{"compound": "Fe4CoPd2Ni", "space_group": "I4/mmm", "system": "-1.2% biaxial strain in the (001) plane", "method": "PBEsol+DMFT", "highest long-lived on-site d-electron moment in the paramagnetic (PM) phase [μB]": 2.324, "largest unscreened (instantaneous) d-shell local moment [μB]": 2.642}
{"compound": "Ir3Co4", "space_group": "Immm", "method": "PBEsol+DMFT", "highest long-lived on-site d-electron moment in the paramagnetic (PM) phase [μB]": 0.477, "largest unscreened (instantaneous) d-shell local moment [μB]": 1.562, "quasiparticle mass renormalization": 1.604}
{"compound": "Rh3Sb", "space_group": "P63/mmc", "method": "PBEsol+DMFT", "highest long-lived on-site d-electron moment in the paramagnetic (PM) phase [μB]": 0.103, "largest unscreened (instantaneous) d-shell local moment [μB]": 1.232, "quasiparticle mass renormalization": 1.198}
{"compound": "YNbGe", "space_group": "I4/mmm", "method": "PBEsol+DMFT", "highest long-lived on-site d-electron moment in the paramagnetic (PM) phase [μB]": 0.130, "largest unscreened (instantaneous) d-shell local moment [μB]": 1.734, "quasiparticle mass renormalization": 1.044}
{"compound": "MgFeC₂O₆", "space_group": "R-3", "method": "PBEsol+DMFT", "highest long-lived on-site d-electron moment in the paramagnetic (PM) phase [μB]": 3.867, "largest unscreened (instantaneous) d-shell local moment [μB]": 3.884}
{"compound": "V2In", "space_group": "I4/mmm", "method": "PBEsol+DMFT", "highest long-lived on-site d-electron moment in the paramagnetic (PM) phase [μB]": 0.303, "largest unscreened (instantaneous) d-shell local moment [μB]": 1.942, "quasiparticle mass renormalization": 1.389}
{"compound": "CuAu-type NiPt", "system": "W_Ni center, 1 in 16", "method": "PBEsol+DMFT", "highest long-lived on-site d-electron moment in the paramagnetic (PM) phase [μB]": 0.392, "largest unscreened (instantaneous) d-shell local moment [μB]": 1.067}
{"compound": "Co4Cu5", "space_group": "I4/mmm", "method": "PBEsol+DMFT", "highest long-lived on-site d-electron moment in the paramagnetic (PM) phase [μB]": 1.209, "largest unscreened (instantaneous) d-shell local moment [μB]": 1.703, "quasiparticle mass renormalization": 3.594}
{"compound": "Fe2CoNiGe8", "space_group": "Immm", "method": "PBEsol+DMFT", "highest long-lived on-site d-electron moment in the paramagnetic (PM) phase [μB]": 0.475, "largest unscreened (instantaneous) d-shell local moment [μB]": 1.688, "quasiparticle mass renormalization": 1.577}
{"compound": "Hf₃TiC₂N₂", "space_group": "P4mm", "method": "PBEsol+DMFT", "highest long-lived on-site d-electron moment in the paramagnetic (PM) phase [μB]": 0.113, "largest unscreened (instantaneous) d-shell local moment [μB]": 1.475, "quasiparticle mass renormalization": 1.113}
{"compound": "Rb₂TiF₅", "space_group": "P4/mmm", "method": "PBEsol+DMFT", "highest long-lived on-site d-electron moment in the paramagnetic (PM) phase [μB]": 0.974, "largest unscreened (instantaneous) d-shell local moment [μB]": 1.218}
{"compound": "Ru₈GeSi₇", "space_group": "P4/mmm", "method": "PBEsol+DMFT", "highest long-lived on-site d-electron moment in the paramagnetic (PM) phase [μB]": 0.045, "largest unscreened (instantaneous) d-shell local moment [μB]": 1.408}
{"compound": "CdCo₃V₄O₁₂", "space_group": "Im-3", "method": "PBEsol+DMFT", "highest long-lived on-site d-electron moment in the paramagnetic (PM) phase [μB]": 2.778, "largest unscreened (instantaneous) d-shell local moment [μB]": 2.835}
{"compound": "Ti₂WSi₆", "space_group": "C222", "method": "PBEsol+DMFT", "highest long-lived on-site d-electron moment in the paramagnetic (PM) phase [μB]": 0.051, "largest unscreened (instantaneous) d-shell local moment [μB]": 1.638, "quasiparticle mass renormalization": 1.069}
{"compound": "MnSnSe₄", "space_group": "P2/m", "method": "PBEsol+DMFT", "highest long-lived on-site d-electron moment in the paramagnetic (PM) phase [μB]": 3.226, "largest unscreened (instantaneous) d-shell local moment [μB]": 3.449}
{"compound": "MnHgC₄N₄S₄", "space_group": "I-4", "system": "As_S center, 1 in 8", "method": "PBEsol+DMFT", "highest long-lived on-site d-electron moment in the paramagnetic (PM) phase [μB]": 4.703, "largest unscreened (instantaneous) d-shell local moment [μB]": 4.736}
{"compound": "BaVO₃", "space_group": "P-3m1", "method": "PBEsol+DMFT", "highest long-lived on-site d-electron moment in the paramagnetic (PM) phase [μB]": 0.909, "largest unscreened (instantaneous) d-shell local moment [μB]": 1.813, "quasiparticle mass renormalization": 1.817}
{"compound": "cubic titanium trialuminide", "method": "PBEsol+DMFT", "highest long-lived on-site d-electron moment in the paramagnetic (PM) phase [μB]": 0.189, "largest unscreened (instantaneous) d-shell local moment [μB]": 1.657, "quasiparticle mass renormalization": 1.131}
{"compound": "LiMn₃S₄F₂", "space_group": "P-3m1", "system": "+2% uniaxial strain along [11-20], other dimensions held", "method": "PBEsol+DMFT", "highest long-lived on-site d-electron moment in the paramagnetic (PM) phase [μB]": 4.653, "largest unscreened (instantaneous) d-shell local moment [μB]": 4.689}
{"compound": "Ca₄Co", "space_group": "Pm-3m", "method": "PBEsol+DMFT", "highest long-lived on-site d-electron moment in the paramagnetic (PM) phase [μB]": 0.442, "largest unscreened (instantaneous) d-shell local moment [μB]": 1.236, "quasiparticle mass renormalization": 1.340}
{"compound": "HfNiAuSi₂", "space_group": "I-4m2", "method": "PBEsol+DMFT", "highest long-lived on-site d-electron moment in the paramagnetic (PM) phase [μB]": 0.031, "largest unscreened (instantaneous) d-shell local moment [μB]": 0.936, "quasiparticle mass renormalization": 1.076}
{"compound": "Ca₂CuF₈", "space_group": "C2/m", "system": "+2% biaxial strain in the (010) plane", "method": "PBEsol+DMFT", "highest long-lived on-site d-electron moment in the paramagnetic (PM) phase [μB]": 0.872, "largest unscreened (instantaneous) d-shell local moment [μB]": 1.282, "quasiparticle mass renormalization": 3.268}
{"compound": "ZrV₂C", "space_group": "Cmcm", "method": "PBEsol+DMFT", "highest long-lived on-site d-electron moment in the paramagnetic (PM) phase [μB]": 0.225, "largest unscreened (instantaneous) d-shell local moment [μB]": 1.832, "quasiparticle mass renormalization": 1.244}
{"compound": "MnFe₃Ni₂", "space_group": "P4mm", "method": "PBEsol+DMFT", "highest long-lived on-site d-electron moment in the paramagnetic (PM) phase [μB]": 3.159, "largest unscreened (instantaneous) d-shell local moment [μB]": 3.419}
{"compound": "NaSr₂RuO₆", "space_group": "P2₁/c", "method": "PBEsol+DMFT", "highest long-lived on-site d-electron moment in the paramagnetic (PM) phase [μB]": 0.588, "largest unscreened (instantaneous) d-shell local moment [μB]": 1.764}
{"compound": "Mn₂CoAl₃", "space_group": "P4/mmm", "method": "PBEsol+DMFT", "highest long-lived on-site d-electron moment in the paramagnetic (PM) phase [μB]": 2.495, "largest unscreened (instantaneous) d-shell local moment [μB]": 2.923}
{"compound": "NiAgCuAl₅", "space_group": "P3m1", "method": "PBEsol+DMFT", "highest long-lived on-site d-electron moment in the paramagnetic (PM) phase [μB]": 0.008, "largest unscreened (instantaneous) d-shell local moment [μB]": 0.931, "quasiparticle mass renormalization": 1.018}
{"compound": "FeGa5", "space_group": "I4/mcm", "method": "PBEsol+DMFT", "highest long-lived on-site d-electron moment in the paramagnetic (PM) phase [μB]": 0.709, "largest unscreened (instantaneous) d-shell local moment [μB]": 1.821}
{"compound": "NbTaInC", "space_group": "P-3m1", "method": "PBEsol+DMFT", "highest long-lived on-site d-electron moment in the paramagnetic (PM) phase [μB]": 0.044, "largest unscreened (instantaneous) d-shell local moment [μB]": 1.702, "quasiparticle mass renormalization": 1.041}
{"compound": "IrRh₆In", "space_group": "P4/mmm", "system": "-1.5% uniaxial strain along [001]", "method": "PBEsol+DMFT", "highest long-lived on-site d-electron moment in the paramagnetic (PM) phase [μB]": 0.120, "largest unscreened (instantaneous) d-shell local moment [μB]": 1.315, "quasiparticle mass renormalization": 1.168}
{"compound": "full-Heusler ScCo₂Sn", "system": "Lu_Sc center, 1 in 8", "method": "PBEsol+DMFT", "highest long-lived on-site d-electron moment in the paramagnetic (PM) phase [μB]": 0.479, "largest unscreened (instantaneous) d-shell local moment [μB]": 1.425}
{"compound": "ScIrCoIn", "space_group": "F-43m", "method": "PBEsol+DMFT", "highest long-lived on-site d-electron moment in the paramagnetic (PM) phase [μB]": 0.315, "largest unscreened (instantaneous) d-shell local moment [μB]": 1.462, "quasiparticle mass renormalization": 1.621}